1. full-Heusler Fe2TaAl (Fm-3m): derived from r2SCAN, and from the RPA on the lowest face (on RPBE's orbitals, with r2SCAN's relaxation) K<sub>Ic</sub> (Griffith, RPA) 1.56 MPa √m